Simulation summary

r2SCAN+rVV10 gives CaPaBr6 in C2/m a unit cell volume (Z = 2) of 555.0 Å³. PBEsol predicts that Ti4Cu5Ni in P4/mmm has a unit cell volume (10 atoms) of 133.5 Å³ and a volume per atom of 13.35 Å³.